DFT results

LiAm(CO<sub>3</sub>)<sub>2</sub> (C2/c)
functional: r2SCAN
energy above hull: 0.0 meV/atom
cohesive energy: 5.78 eV/atom
density: 5.66 g/cm³
formation energy with spin-orbit coupling: -2.177 eV/atom

Cs<sub>2</sub>LiCu<sub>3</sub>F<sub>12</sub> (R-3m)
functional: r2SCAN
energy above hull: 0.0 meV/atom
cohesive energy: 3.62 eV/atom
density: 4.43 g/cm³

Ag<sub>2</sub>ZnSeBr<sub>2</sub> (Cmc2<sub>1</sub>)
functional: r2SCAN+rVV10
energy above hull: 65 meV/atom
cohesive energy: 2.78 eV/atom
density: 5.43 g/cm³

Cs<sub>3</sub>InS<sub>3</sub> (C2/m)
functional: r2SCAN+rVV10
energy above hull: 0.0 meV/atom
cohesive energy: 3.35 eV/atom
density: 3.94 g/cm³